DFT results

At the DFT (r2SCAN) level, monoclinic SiP2O7 (T/K = 600) shows a lattice thermal conductivity within one 100 nm grain (a) of 5.1 W/(m K), a lattice thermal conductivity within one 100 nm grain (b) of 3.4 W/(m K) and a lattice thermal conductivity within one 100 nm grain (c) of 4.6 W/(m K).
At the DFT (r2SCAN) level, hexagonal RbSnIO6 in No. 182 (T/K = 300) shows a lattice thermal conductivity within one 100 nm grain (a) of 4.8 W/(m K), a lattice thermal conductivity within one 100 nm grain (b) of 4.8 W/(m K) and a lattice thermal conductivity within one 100 nm grain (c) of 0.88 W/(m K).
According to DFT (r2SCAN), tetragonal Ce2CdO2Se2 in No. 137 (T/K = 300) has a lattice thermal conductivity within one 100 nm grain (a) of 4.3 W/(m K), a lattice thermal conductivity within one 100 nm grain (b) of 4.3 W/(m K) and a lattice thermal conductivity within one 100 nm grain (c) of 0.76 W/(m K).
According to DFT (r2SCAN), orthorhombic Lu5Y3O12 in No. 24 (T/K = 300) has a lattice thermal conductivity within one 100 nm grain (a) of 5.0 W/(m K), a lattice thermal conductivity within one 100 nm grain (b) of 4.8 W/(m K) and a lattice thermal conductivity within one 100 nm grain (c) of 4.8 W/(m K).
At the DFT (r2SCAN) level, zircon-type YAsO4 in No. 141 (T/K = 600) shows a lattice thermal conductivity within one 100 nm grain (a) of 4.2 W/(m K), a lattice thermal conductivity within one 100 nm grain (b) of 4.2 W/(m K) and a lattice thermal conductivity within one 100 nm grain (c) of 6.8 W/(m K).
According to DFT (r2SCAN), monoclinic BiRuO4 in No. 15 (T/K = 600) has a lattice thermal conductivity within one 100 nm grain (a) of 2.5 W/(m K), a lattice thermal conductivity within one 100 nm grain (b) of 1.9 W/(m K) and a lattice thermal conductivity within one 100 nm grain (c) of 2.8 W/(m K).
According to DFT (r2SCAN), hexagonal Sm2OSeF2 in No. 176 (T/K = 600) has a lattice thermal conductivity within one 100 nm grain (a) of 0.99 W/(m K), a lattice thermal conductivity within one 100 nm grain (b) of 0.99 W/(m K) and a lattice thermal conductivity within one 100 nm grain (c) of 2.8 W/(m K).
At the r2SCAN+U level, MnSnGeO6 in P42nm (at 600 K) shows a lattice thermal conductivity within one 100 nm grain (a) of 6.9 W/(m K), a lattice thermal conductivity within one 100 nm grain (b) of 6.9 W/(m K) and a lattice thermal conductivity within one 100 nm grain (c) of 7.3 W/(m K).
According to r2SCAN+U, monoclinic BaMnP2O7 in No. 14 (T/K = 300) has a lattice thermal conductivity within one 100 nm grain (a) of 1.3 W/(m K), a lattice thermal conductivity within one 100 nm grain (b) of 1.4 W/(m K) and a lattice thermal conductivity within one 100 nm grain (c) of 0.88 W/(m K).
At the r2SCAN+rVV10 level, rhombohedral KLaS2 in No. 166 (T/K = 600) shows a lattice thermal conductivity within one 100 nm grain (a) of 2.0 W/(m K), a lattice thermal conductivity within one 100 nm grain (b) of 2.0 W/(m K) and a lattice thermal conductivity within one 100 nm grain (c) of 0.83 W/(m K).
According to DFT (r2SCAN), orthorhombic NaGe3P3 in No. 26 (T/K = 300) has a lattice thermal conductivity within one 100 nm grain (a) of 7.0 W/(m K), a lattice thermal conductivity within one 100 nm grain (b) of 0.56 W/(m K) and a lattice thermal conductivity within one 100 nm grain (c) of 1.3 W/(m K).
According to DFT (r2SCAN), monoclinic Ag2MgF8 in No. 14 (T/K = 300) has a lattice thermal conductivity within one 100 nm grain (a) of 2.2 W/(m K), a lattice thermal conductivity within one 100 nm grain (b) of 0.97 W/(m K) and a lattice thermal conductivity within one 100 nm grain (c) of 1.8 W/(m K).